Simulation summary

- Pb3SnS4 (P4/mmm, #123), P4/mmm ordered phase: HSE (remark: doubtful: it includes the strain energy of another functional's geometry) total-energy difference E − E(ordered Pmn21) 13.94 meV/atom